compound & symmetry & functional & S_undoped(600 K) [μV/K] & S_undoped(900 K) [μV/K] \\
\hline
tetragonal HfSiTe & P4/nmm & HSE06 with spin–orbit coupling & -4 & -3 \\